Simulation summary

We ran r2SCAN+rVV10 on the rhombohedral AlGeSe (0001) surface [R-3m] and found that its depth of the conduction band minimum below the vacuum level in semilocal DFT is 3.48 eV and its surface semilocal IP is 4.55 eV.